| crystal | symmetry | case | functional | remark | result |
|---|---|---|---|---|---|
| OsIn$_2$MnO$_8$ | Cmmm | - | r²SCAN+U | - | net magnetization 0.00 μ_B/atom |
| NbSi$_2$/ZnTe(001) | - | - | r²SCAN with HSE06 band edges | this method failed a lab check: a barrier's change between two contacts on one III–V crystal; this method failed a lab check: a barrier's change between two nitrides or other such compounds on Si or Ge | n-type Schottky barrier 1.39 eV; p-type Schottky barrier 0.57 eV |
| NiRh2Se4 | C2/m | - | r2SCAN meta-GGA | - | Drude plasma energy ħΩ_p 1.33 eV; r.m.s. Fermi speed 1.96 ×10⁵ m/s; product of resistivity and mean free path 59.5 ×10⁻¹⁶ Ω m²; ω$_p$,min 1.20 eV; plasma frequency along the direction where it is highest 1.54 eV; ρλ product along the best axis 46.6 ×10⁻¹⁶ Ω m² |
| Pt$_2$FeV | P4/mmm | - | r2SCAN meta-GGA | - | logarithmic derivative of the magnetic moment with respect to volume 0.85; hydrostatic bulk modulus 213 GPa |
| Ni5InTe | P4/mmm | - | r2SCAN meta-GGA | - | Ni 3d orbital occupancy per atom 8.9; normalized first moment of the occupied Ni 3d projected density of states about E$_F$ -1.89 eV; In 5s orbital occupancy per atom 1.3; normalized first moment of the occupied In 5s projected density of states about E$_F$ -7.10 eV; In 5p orbital occupancy per atom 2.6; normalized first moment of the occupied In 5p projected density of states about E$_F$ -4.05 eV |
| VW3Cr4 | P4/mmm | - | r2SCAN meta-GGA | - | saturation magnetisation μ_0M_s 0.099 T; spin polarization at E$_F$ -27 % |
| Pd$_5$La$_2$Si$_2$ | P4/mmm | - | r2SCAN meta-GGA | - | average Bader charge of La 1.58 e; average Bader charge of Pd -0.67 e; average Bader charge of Si 0.09 e |
| LiMg2RuH7 | P63/mmc | Tb on Li's site, in equilibrium with the phases into which the crystal would decompose | r²SCAN with HSE06 band edges | further charges may be stable | E$_{form}$ at the VBM (q = +2) -5.26 eV; E$_{form}$ at the VBM (q = +1) -1.59 eV |
| Sr$_2$C$_3$ | C2/m | - | r2SCAN meta-GGA | - | net magnetization 0.00 μ_B/atom |
| iridium diphosphide (IrP$_2$) | P2$_1$/c | - | r2SCAN meta-GGA | - | band-gap shift per unit pressure 10.4 meV/GPa; calculated dE_g/d ln V -2.17 eV; calculated hydrostatic deformation potential of the lowest direct gap (dE/d ln V) -2.28 eV; hydrostatic bulk modulus 207 GPa |
| MoTmO$_4$F | C2/m | N at the O position ($\mathrm{N_{O}}$), 8j site at (0.21, 0.31, 0.16) | r²SCAN with HSE06 band edges | 4f levels left out | (+2/+1) CTL above the VBM 1.04 eV; (+2/+1) CTL below the CBM 4.17 eV; (+1/0) CTL above the VBM 1.81 eV; (+1/0) CTL below the CBM 3.41 eV; (0/-1) CTL above the VBM 2.49 eV; (0/-1) CTL below the CBM 2.73 eV |
| SnCrSe$_3$ | P2$_1$/m | - | r²SCAN + SOC | - | MAE/V 0.25 MJ/m³ |
| RbSn$_2$P$_3$O$_{12}$ | R$\bar{3}$ | H in an interstitial position ($\mathrm{H_{i}}$) | r²SCAN with HSE06 band edges | - | (+1/-1) CTL above the VBM 4.55 eV; (+1/-1) CTL below the CBM 1.15 eV |
| Mo$_2$PmRbO$_8$ | P$\bar{3}$m1 | - | r2SCAN meta-GGA | - | energy separation between the two highest valence bands 0.00 eV |
| GaAu$_3$ | I4/mcm | - | r2SCAN meta-GGA | - | closest Au–Ga contact distance 2.65 angstrom |
| Cu$_2$V | - | (101) film, around 10 Å thick, {331} surface in the parent cubic setting, substitutional Au on the outermost Cu sites | optPBE-vdW | - | net magnetization 0.09 μ_B/atom |